compound, space group, theory, result
Bi₂S₂Se, Immm, r2SCAN+rVV10, elastic constant (C11) 86.6 GPa; elastic constant (C12) 26.5 GPa; elastic constant (C13) 21.6 GPa; elastic constant (C22) 136 GPa; elastic constant (C23) 31.3 GPa; elastic constant (C33) 40.6 GPa
Y2ScInS6, R3, DFT-r2SCAN, elastic constant (C15) 3.2 GPa
CoGa₂H₁₀Zr₆, P6̄2c, DFT-r2SCAN, elastic constant (C11) 209 GPa; elastic constant (C12) 82.1 GPa; elastic constant (C13) 94.4 GPa; elastic constant (C33) 223 GPa; elastic constant (C44) 64.2 GPa
Cu₂S₃SeSiZn, Cm, DFT-r2SCAN, elastic constant (C46) -0.5 GPa
Ba₃Bi₂MnO₉, P3̄m1, r2SCAN+U, elastic constant (C11) 228 GPa; elastic constant (C12) 80.4 GPa; elastic constant (C13) 78.6 GPa; elastic constant (C33) 229 GPa; elastic constant (C44) 73.1 GPa; elastic constant (C14) 0.0 GPa
CsSb2Se4, P-1, r2SCAN+rVV10, elastic constant (C44) 20.4 GPa; elastic constant (C55) 12.9 GPa; elastic constant (C66) 12.7 GPa; elastic constant (C14) 0.1 GPa; elastic constant (C15) 0.6 GPa; elastic constant (C16) 7.4 GPa
InLa₃Mg₃Pd₂, P6̄2m, DFT-r2SCAN, elastic constant (C11) 77.6 GPa; elastic constant (C12) 38.7 GPa; elastic constant (C13) 47.5 GPa; elastic constant (C33) 99.1 GPa; elastic constant (C44) 32.3 GPa
Ca₂ILiO₆, P2₁/c, DFT-r2SCAN, elastic constant (C46) 2.4 GPa
P₂Sr₂Zn, Cmc2₁, r2SCAN+rVV10 and r2SCAN, elastic constant (C11) 119 GPa; elastic constant (C12) 36.0 GPa; elastic constant (C13) 31.5 GPa; elastic constant (C22) 67.6 GPa; elastic constant (C23) 42.3 GPa; elastic constant (C33) 74.0 GPa
MnSb2S4, Pnma, DFT-r2SCAN, elastic constant (C44) 19.6 GPa; elastic constant (C55) 16.7 GPa; elastic constant (C66) 32.4 GPa